diamond cubic Sn, +4.5% [110]/[001] shear strain
functional: HSE06
density of states within about 0.2 eV of the Fermi level: 0.026 states/eV per atom

Hf$_2$NiPdSn$_2$ (space group Pm), 119Sn Mössbauer parameters
functional: r2SCAN
mean isomer shift against CaSnO3 or SnO2: 1.47 mm/s

Ge$_2$Bi$_2$Se$_5$ (space group R3m)
functional: rev-vdW-DF2
lowest optical phonon at the zone centre (negative if imaginary): 24.72 cm⁻¹

Ga$_8$Te$_3$Se$_5$ (space group P3m1), (0001) in-plane biaxial strain of +1.5%
functional: r2SCAN+D3(BJ)
volume: 27 Å³ per atom

C21H17AsO (space group P21)
functional: r2SCAN+rVV10
electrons per atom (filled shells, As 4p): 2.8
band centre from the valence band top (filled shells, As 4p): -2.65 eV
electrons per atom (filled shells, O 2p): 4.1
band centre from the valence band top (filled shells, O 2p): -5.07 eV

Cs2NaErCl6 (space group Fm-3m), Er on Na's site
functional: r2SCAN+rVV10 with HSE06 band edges
remark: 4f levels left out
transition level above valence band (+2/+1): 5.00 eV
transition level below conduction band (+2/+1): 1.72 eV
transition level above valence band (+1/0): 5.76 eV
transition level below conduction band (+1/0): 0.96 eV
transition level above valence band (0/-1): 6.26 eV
transition level below conduction band (0/-1): 0.46 eV

VCuGe$_2$ (space group P4/nmm)
functional: r2SCAN
electrons per atom (filled shells, Ge 4p): 2.9
band centre from the Fermi level (filled shells, Ge 4p): -4.25 eV

RhGaSb (space group F$\bar{4}$3m)
functional: r2SCAN
volume: 19 Å³ per atom